Simulation summary

According to r²SCAN, orthorhombic F1 La1 Se2 (space group Imma) has a spin polarization at the Fermi level of 0.0 %.